{"formula": "monoclinic Br8K2Pb3", "sg": "C2/m, No. 12", "xc": "HSE", "calculated band gap [eV]": 3.84}
{"formula": "tetragonal Bi3CuZr2", "sg": "P-4m2, No. 115", "xc": "HSE", "calculated band gap [eV]": 0.00}
{"formula": "monoclinic Cs2I6InTi", "sg": "C2/m, No. 12", "xc": "r2SCAN+U+rVV10", "calculated band gap [eV]": 1.10}
{"formula": "HfNbFeSi2", "sg": "C2/m", "xc": "r²SCAN", "calculated band gap [eV]": 0.00}
{"formula": "tetragonal AgCu3Y2", "sg": "P4mm, No. 99", "xc": "HSE03+SOC", "calculated band gap [eV]": 0.00}
{"formula": "trigonal AgRh2Sr6(11-20) surface", "sg": "P-31m, No. 162", "case": "film 3.7 angstroms in thickness", "xc": "HSE", "calculated band gap [eV]": 0.00}
{"formula": "tetragonal Al3Fe", "sg": "P42/mnm, No. 136", "case": "same cell size and shape as FeIn3", "xc": "GGA-PBEsol", "calculated band gap [eV]": 0.43}
{"formula": "orthorhombic Al3Cu13", "sg": "Amm2, No. 38", "xc": "r²SCAN", "calculated band gap [eV]": 0.00}
{"formula": "trigonal ordered Hg0.5Cd0.5S", "sg": "P3m1, No. 156", "xc": "r2SCAN+rVV10", "calculated band gap [eV]": 0.55}
{"formula": "monoclinic Br6FeRu", "sg": "Cm, No. 8", "xc": "HSE", "calculated band gap [eV]": 1.61}
{"formula": "BaLu2O4", "sg": "Pnma", "xc": "PBE0", "calculated band gap [eV]": 5.46}
{"formula": "A-type La2O3(10-11) surface", "case": "film 5.9 angstroms in thickness", "xc": "HISS+SOC", "calculated band gap [eV]": 3.18, "expt.": "bulk La2O3 (P-3m1): band gap 6.0 eV"}